Computed values

1. Mn-Fe-Ir compound Mn5FeIr2 (P4/mmm): r²SCAN total magnetic moment per formula unit 6.27 μB
2. barium aluminum thorium oxide Ba3Al2ThO8 (P21/c): r²SCAN total magnetic moment per formula unit 0.00 μB